mottramite (PbCuVO4(OH)) by r2SCAN shifted to the HSE06 gap -> direct-transition absorption onset at α = 1 × 10⁴ cm⁻¹ 3.70 eV, calculated excess of the optical onset over the energy gap 0.02 eV, direct-transition absorption onset at α = 10 × 10⁴ cm⁻¹ 3.79 eV, α at 589 nm (direct transitions only) 0.00 per μm, η_max of an ideal 0.5 μm thick solar cell (direct transitions only) 0.5 %
Li2AgScF6 (R3) by r2SCAN shifted to the HSE06 gap -> direct-transition absorption onset at α = 1 × 10⁴ cm⁻¹ 6.21 eV, calculated excess of the optical onset over the energy gap 0.83 eV, direct-transition absorption onset at α = 10 × 10⁴ cm⁻¹ 6.65 eV, α at 589 nm (direct transitions only) 0.00 per μm, η_max of an ideal 0.5 μm thick solar cell (direct transitions only) 0.0 %
Li3TlIn2O6 (C2/m, monoclinic) by r2SCAN shifted to the HSE06 gap -> direct-transition absorption onset at α = 1 × 10⁴ cm⁻¹ 3.51 eV, calculated excess of the optical onset over the energy gap 0.48 eV, direct-transition absorption onset at α = 10 × 10⁴ cm⁻¹ 4.04 eV, α at 589 nm (direct transitions only) 0.00 per μm, η_max of an ideal 0.5 μm thick solar cell (direct transitions only) 1.2 %
SrNb2O6 (C2/m) by r2SCAN shifted to the HSE06 gap -> direct-transition absorption onset at α = 1 × 10⁴ cm⁻¹ 5.60 eV, calculated excess of the optical onset over the energy gap 0.40 eV, direct-transition absorption onset at α = 10 × 10⁴ cm⁻¹ 5.95 eV, α at 589 nm (direct transitions only) 0.00 per μm, η_max of an ideal 0.5 μm thick solar cell (direct transitions only) 0.0 %
CaMg3Si3O10 (P-1, triclinic) by r2SCAN shifted to the HSE06 gap -> direct-transition absorption onset at α = 1 × 10⁴ cm⁻¹ 5.78 eV, calculated excess of the optical onset over the energy gap 0.40 eV, direct-transition absorption onset at α = 10 × 10⁴ cm⁻¹ 7.91 eV, α at 589 nm (direct transitions only) 0.00 per μm, η_max of an ideal 0.5 μm thick solar cell (direct transitions only) 0.0 %
RbBeCl3 (C2/m, monoclinic) by r2SCAN+rVV10 shifted to the HSE06 gap -> direct-transition absorption onset at α = 1 × 10⁴ cm⁻¹ 7.44 eV, calculated excess of the optical onset over the energy gap 0.18 eV, direct-transition absorption onset at α = 10 × 10⁴ cm⁻¹ 8.01 eV, α at 589 nm (direct transitions only) 0.00 per μm, η_max of an ideal 0.5 μm thick solar cell (direct transitions only) 0.0 %
Rb2KU2O7 (Cmcm, orthorhombic) by r2SCAN+U shifted to the HSE06 gap -> direct-transition absorption onset at α = 1 × 10⁴ cm⁻¹ 4.32 eV, calculated excess of the optical onset over the energy gap 1.51 eV, direct-transition absorption onset at α = 10 × 10⁴ cm⁻¹ 4.67 eV, α at 589 nm (direct transitions only) 0.00 per μm, η_max of an ideal 0.5 μm thick solar cell (direct transitions only) 0.3 %
ordered Cs0.5Li0.5PbCl3 (P1, triclinic) by r2SCAN+rVV10 shifted to the HSE06 gap -> direct-transition absorption onset at α = 1 × 10⁴ cm⁻¹ 3.94 eV, calculated excess of the optical onset over the energy gap 0.20 eV, direct-transition absorption onset at α = 10 × 10⁴ cm⁻¹ 4.21 eV, α at 589 nm (direct transitions only) 0.00 per μm, η_max of an ideal 0.5 μm thick solar cell (direct transitions only) 0.0 %
Cs2HgF4 (I4/mmm, tetragonal) by r2SCAN shifted to the HSE06 gap -> direct-transition absorption onset at α = 1 × 10⁴ cm⁻¹ 5.27 eV, calculated excess of the optical onset over the energy gap 1.47 eV, direct-transition absorption onset at α = 10 × 10⁴ cm⁻¹ 5.34 eV, α at 589 nm (direct transitions only) 0.00 per μm, η_max of an ideal 0.5 μm thick solar cell (direct transitions only) 0.0 %
C15H13IN2OS (P-1, triclinic) by r2SCAN+rVV10 shifted to the HSE06 gap -> direct-transition absorption onset at α = 1 × 10⁴ cm⁻¹ 3.27 eV, calculated excess of the optical onset over the energy gap 0.21 eV, direct-transition absorption onset at α = 10 × 10⁴ cm⁻¹ 3.80 eV, α at 589 nm (direct transitions only) 0.00 per μm, η_max of an ideal 0.5 μm thick solar cell (direct transitions only) 2.3 %
KAl2Br7 (P21/c, monoclinic) by r2SCAN+rVV10 shifted to the HSE06 gap -> direct-transition absorption onset at α = 1 × 10⁴ cm⁻¹ 5.60 eV, calculated excess of the optical onset over the energy gap 0.22 eV, direct-transition absorption onset at α = 10 × 10⁴ cm⁻¹ 6.22 eV, α at 589 nm (direct transitions only) 0.00 per μm, η_max of an ideal 0.5 μm thick solar cell (direct transitions only) 0.0 %
Rb2PaF7 (C2/c, monoclinic) by r2SCAN shifted to the HSE06 gap with spin–orbit coupling -> direct-transition absorption onset at α = 1 × 10⁴ cm⁻¹ 6.06 eV, calculated excess of the optical onset over the energy gap 0.00 eV, direct-transition absorption onset at α = 10 × 10⁴ cm⁻¹ 6.37 eV, α at 589 nm (direct transitions only) 0.00 per μm, η_max of an ideal 0.5 μm thick solar cell (direct transitions only) 0.0 %
Cs5Ga3Se7 (C2/m, monoclinic) by r2SCAN+rVV10 shifted to the HSE06 gap -> direct-transition absorption onset at α = 1 × 10⁴ cm⁻¹ 3.60 eV, calculated excess of the optical onset over the energy gap 0.34 eV, direct-transition absorption onset at α = 10 × 10⁴ cm⁻¹ 4.15 eV, α at 589 nm (direct transitions only) 0.00 per μm, η_max of an ideal 0.5 μm thick solar cell (direct transitions only) 1.0 %
RbBiP2S6 (P21) by r2SCAN+rVV10 shifted to the HSE06 gap -> direct-transition absorption onset at α = 1 × 10⁴ cm⁻¹ 3.30 eV, calculated excess of the optical onset over the energy gap 0.12 eV, direct-transition absorption onset at α = 10 × 10⁴ cm⁻¹ 3.43 eV, α at 589 nm (direct transitions only) 0.00 per μm, η_max of an ideal 0.5 μm thick solar cell (direct transitions only) 2.2 %
Sr3V2O8 (R-3m) by r2SCAN shifted to the HSE06 gap -> direct-transition absorption onset at α = 1 × 10⁴ cm⁻¹ 5.47 eV, calculated excess of the optical onset over the energy gap 0.19 eV, direct-transition absorption onset at α = 10 × 10⁴ cm⁻¹ 5.59 eV, α at 589 nm (direct transitions only) 0.00 per μm, η_max of an ideal 0.5 μm thick solar cell (direct transitions only) 0.0 %
KPbCrCl6 (P312, trigonal) by r2SCAN+U+rVV10 shifted to the HSE06 gap -> direct-transition absorption onset at α = 1 × 10⁴ cm⁻¹ 3.51 eV, calculated excess of the optical onset over the energy gap 0.12 eV, direct-transition absorption onset at α = 10 × 10⁴ cm⁻¹ 4.79 eV, α at 589 nm (direct transitions only) 0.00 per μm, η_max of an ideal 0.5 μm thick solar cell (direct transitions only) 0.5 %
C12H12N2O4S2 (C2/c) by r2SCAN+rVV10 shifted to the HSE06 gap -> direct-transition absorption onset at α = 1 × 10⁴ cm⁻¹ 3.49 eV, calculated excess of the optical onset over the energy gap 0.12 eV, direct-transition absorption onset at α = 10 × 10⁴ cm⁻¹ 4.09 eV, α at 589 nm (direct transitions only) 0.00 per μm, η_max of an ideal 0.5 μm thick solar cell (direct transitions only) 1.5 %
RbHg2InF8 (P-1, triclinic) by r2SCAN shifted to the HSE06 gap -> direct-transition absorption onset at α = 1 × 10⁴ cm⁻¹ 4.56 eV, calculated excess of the optical onset over the energy gap 0.64 eV, direct-transition absorption onset at α = 10 × 10⁴ cm⁻¹ 5.78 eV, α at 589 nm (direct transitions only) 0.00 per μm, η_max of an ideal 0.5 μm thick solar cell (direct transitions only) 0.0 %
Cu(BF4)F (P4/n, tetragonal) by r2SCAN shifted to the HSE06 gap -> direct-transition absorption onset at α = 1 × 10⁴ cm⁻¹ 4.98 eV, calculated excess of the optical onset over the energy gap 0.15 eV, α at 589 nm (direct transitions only) 0.00 per μm, η_max of an ideal 0.5 μm thick solar cell (direct transitions only) 0.0 %
C9H15N9OZn (Cc, monoclinic) by r2SCAN+rVV10 shifted to the HSE06 gap -> direct-transition absorption onset at α = 1 × 10⁴ cm⁻¹ 6.01 eV, calculated excess of the optical onset over the energy gap 0.03 eV, direct-transition absorption onset at α = 10 × 10⁴ cm⁻¹ 6.63 eV, α at 589 nm (direct transitions only) 0.00 per μm, η_max of an ideal 0.5 μm thick solar cell (direct transitions only) 0.0 %
C8H11Cl3CuN4O3 (P-1) by r2SCAN+rVV10 shifted to the HSE06 gap -> direct-transition absorption onset at α = 1 × 10⁴ cm⁻¹ 3.28 eV, calculated excess of the optical onset over the energy gap 0.15 eV, direct-transition absorption onset at α = 10 × 10⁴ cm⁻¹ 3.71 eV, α at 589 nm (direct transitions only) 0.00 per μm, η_max of an ideal 0.5 μm thick solar cell (direct transitions only) 1.7 %
RbCeSe2 (P63/mmc) by r2SCAN+rVV10 shifted to the HSE06 gap -> direct-transition absorption onset at α = 1 × 10⁴ cm⁻¹ 3.11 eV, calculated excess of the optical onset over the energy gap 0.03 eV, direct-transition absorption onset at α = 10 × 10⁴ cm⁻¹ 5.00 eV, α at 589 nm (direct transitions only) 0.00 per μm, η_max of an ideal 0.5 μm thick solar cell (direct transitions only) 2.6 %
C12H10AgN3O5 (C2, monoclinic) by r2SCAN+rVV10 shifted to the HSE06 gap -> direct-transition absorption onset at α = 1 × 10⁴ cm⁻¹ 3.29 eV, calculated excess of the optical onset over the energy gap 0.02 eV, direct-transition absorption onset at α = 10 × 10⁴ cm⁻¹ 4.66 eV, α at 589 nm (direct transitions only) 0.00 per μm, η_max of an ideal 0.5 μm thick solar cell (direct transitions only) 2.1 %
Rb3Ba2PaS6 (C2/m, monoclinic) by r2SCAN+rVV10 shifted to the HSE06 gap -> direct-transition absorption onset at α = 1 × 10⁴ cm⁻¹ 3.62 eV, calculated excess of the optical onset over the energy gap 0.26 eV, direct-transition absorption onset at α = 10 × 10⁴ cm⁻¹ 3.68 eV, α at 589 nm (direct transitions only) 0.00 per μm, η_max of an ideal 0.5 μm thick solar cell (direct transitions only) 1.0 %